Formula	Space group	experimental value	Method	Remark	Long-wavelength transverse optical (TO) phonon frequency [cm⁻¹]
cubic perovskite potassium trifluoromagnesate	-	-	optB86b-vdW	the highest polar mode's	463
barium orthovanadate	R-3m	-	B3LYP	the highest polar mode's	878
Li3NiCoMnO6	C2	-	BLYP	the highest polar mode's	558
rocksalt calcium monosulfide	Fm-3m	zone-centre TO phonon 229 cm⁻¹	vdW-DF3-opt2	-	234